{"compound": "CuHgZnInTe4", "space_group": "I-4", "method": "r²SCAN", "volume of the unit cell [Å³]": 496.5, "number of formula units Z": 2}
{"compound": "SrLaZn2Si2", "space_group": "P-3m1", "method": "r²SCAN", "volume of the unit cell (6 atoms) [Å³]": 139.1}
{"compound": "Ti17O24N6", "space_group": "C2", "method": "r2SCAN+U", "volume of the unit cell (94 atoms) [Å³]": 1093, "volume per atom [Å³]": 11.63}
{"compound": "trigonal Sc3B5N8", "space_group": "P3m1, trigonal", "method": "PBE+D3(BJ)", "volume of the unit cell (16 atoms) [Å³]": 159.8}
{"compound": "tetragonal Mn2VGe", "space_group": "P4/mmm, tetragonal", "method": "r²SCAN", "volume of the unit cell (4 atoms) [Å³]": 56.32, "volume per atom [Å³]": 14.08}
{"compound": "trigonal Al6As5Sb", "space_group": "P3m1, trigonal", "method": "PET-MAD-S 1.6 (machine-learned potential)", "volume of the unit cell [Å³]": 287.5, "number of atoms in the cell": 12}
{"compound": "Tl4Cu2Fe4O9", "space_group": "P-1", "method": "r²SCAN", "volume of the unit cell (Z = 1) [Å³]": 314.3}
{"compound": "BaIrBi2", "space_group": "Cmcm", "method": "PBEsol", "volume of the unit cell [Å³]": 468.8, "number of atoms in the cell": 16}
{"compound": "tetragonal CuHg2BS4", "space_group": "I-4, tetragonal", "method": "r²SCAN", "volume of the unit cell [Å³]": 308.6, "number of atoms in the cell": 16}
{"compound": "tetragonal CuInGa4Se8", "space_group": "P-42m, tetragonal", "method": "BLYP", "volume of the unit cell [Å³]": 389.0, "number of formula units Z": 1}
{"compound": "cubic Pt2In3Ga", "space_group": "Pn-3m, cubic", "method": "PBEsol", "volume of the unit cell [Å³]": 245.9, "number of formula units Z": 2}
{"compound": "trigonal RbLiCrO4", "space_group": "P31c, trigonal", "method": "r²SCAN", "volume of the unit cell [Å³]": 229.0, "number of formula units Z": 2}
{"compound": "trigonal Mg2C (dimagnesium carbide)", "space_group": "P-3m1, trigonal", "method": "r²SCAN", "volume of the unit cell (Z = 2) [Å³]": 87.98}
{"compound": "monoclinic Sc2MgCdIn2O8", "space_group": "Pm, monoclinic", "method": "MACE-MPA-0 (machine-learned potential)", "volume of the unit cell [Å³]": 192.8, "number of formula units Z": 1}
{"compound": "trigonal YBiCoO6", "space_group": "P312, trigonal", "method": "r2SCAN+U+rVV10", "volume of the unit cell [Å³]": 111.8, "number of atoms in the cell": 9}
{"compound": "monoclinic Fe2TeSeS2", "space_group": "Pm, monoclinic", "method": "r²SCAN", "volume of the unit cell [Å³]": 98.44, "number of atoms in the cell": 6}
{"compound": "orthorhombic TaH (tantalum monohydride)", "space_group": "Cccm, orthorhombic", "method": "LDA", "volume of the unit cell [Å³]": 78.61, "number of atoms in the cell": 8}
{"compound": "rhombohedral KCd6As4", "space_group": "R-3m, rhombohedral", "method": "r²SCAN", "volume of the unit cell (hexagonal axes, Z = 3) [Å³]": 861.0}
{"compound": "trigonal Ta2NbVGe2", "space_group": "P3m1, trigonal", "method": "PET-OMat-S (machine-learned potential)", "volume of the unit cell [Å³]": 211.2, "number of atoms in the cell": 12}
{"compound": "rhombohedral TaNbC2", "space_group": "R-3m, rhombohedral", "method": "PET-MAD-S 1.6 (machine-learned potential)", "volume of the unit cell (hexagonal axes) [Å³]": 134.6, "number of formula units Z": 3}
{"compound": "orthorhombic InGa4P2As3", "space_group": "Imm2, orthorhombic", "method": "PBEsol", "volume of the unit cell [Å³]": 453.0, "number of formula units Z": 2, "volume per atom [Å³]": 22.65}
{"compound": "tetragonal MgGa2S4 (magnesium thiogallate)", "space_group": "I-4, tetragonal", "method": "r²SCAN", "volume of the unit cell (Z = 2) [Å³]": 311.1}
{"compound": "V2Sb", "space_group": "I4/mmm", "method": "r²SCAN", "volume of the unit cell [Å³]": 219.4, "number of atoms in the cell": 12}
{"compound": "orthorhombic ordered Zr0.5Ti0.5S2", "space_group": "Imma, orthorhombic", "method": "SevenNet-0 (machine-learned potential)", "volume of the unit cell (24 atoms) [Å³]": 523.4, "volume per atom [Å³]": 21.81}
{"compound": "orthorhombic CoNiAl2", "space_group": "Imm2, orthorhombic", "method": "PBE", "volume of the unit cell [Å³]": 285.5, "number of atoms in the cell": 24}
{"compound": "NH4Na2I3", "space_group": "Imm2", "method": "r²SCAN", "volume of the unit cell [Å³]": 471.0, "number of atoms in the cell": 20}
{"compound": "rhombohedral FeBr3 (ferric bromide)", "space_group": "R-3, rhombohedral", "method": "r2SCAN+rVV10", "volume of the unit cell (hexagonal axes) [Å³]": 650.6, "number of atoms in the cell": 24, "volume per atom [Å³]": 27.11}
{"compound": "tetragonal ordered Mo0.25W0.75S3", "space_group": "P4, tetragonal", "method": "rev-vdW-DF2", "volume of the unit cell [Å³]": 385.1, "number of atoms in the cell": 16}
{"compound": "rhombohedral Ni (nickel)", "space_group": "R-3m, rhombohedral", "method": "r²SCAN", "volume of the unit cell (hexagonal axes) [Å³]": 95.04, "number of atoms in the cell": 9}
{"compound": "monoclinic Ti2ZrMoC4", "space_group": "C2/m, monoclinic", "method": "r2SCAN+D3(BJ)", "volume of the unit cell [Å³]": 171.5, "number of formula units Z": 2}
{"compound": "SnPbGe2", "space_group": "Pmm2", "method": "LDA", "volume of the unit cell (Z = 1) [Å³]": 94.54}
{"compound": "monoclinic MgLa2TiO6", "space_group": "P2_1/c, monoclinic", "method": "PBEsol", "volume of the unit cell [Å³]": 240.9, "number of formula units Z": 2}